C8H3Cl3N2O2 (P-1); r2SCAN+rVV10; conduction-band density-of-states effective mass: 5.6 m0; NC (300 K): 3.4e+20 per cm³; splitting between the lowest and second-lowest conduction bands: 0.02 eV; hole mass: 2.8 m0; mh* (DOS): 3.7 m0; effective density of states at the valence band edge at room temperature: 1.8e+20 per cm³
Sr3CaBr6Cl2 (C2/m); HSE06 hybrid DFT; theoretical E_gap: 5.79 eV